Computed values

xenotime YbPO4 by HSEsol (remark: in its own antiferromagnetic order) → net magnetization 0.00 Bohr magnetons per atom
Mn2AuGa in Fm-3m, #225 by r2SCAN → net magnetization 0.00 Bohr magnetons per atom
Fe6Ir2RhAu3 in C2/m, #12 by vdW-DF-cx → net magnetization 1.67 Bohr magnetons per atom
C4H12Br4FeAs in F-43m, #216, +1.5% shear strain between [001] and [110] by r²SCAN+D3(BJ) → net magnetization 0.23 Bohr magnetons per atom
Co2PtAl3 in P3m1 by PBEsol → net magnetization 0.53 Bohr magnetons per atom
Y3CoRh in P21/m by r2SCAN → net magnetization 0.00 Bohr magnetons per atom
Ba4CoNbO8 in Cmmm, #65 by r²SCAN+U → net magnetization 0.00 Bohr magnetons per atom
FeCl2, sheet by HSEsol → net magnetization 1.33 Bohr magnetons per atom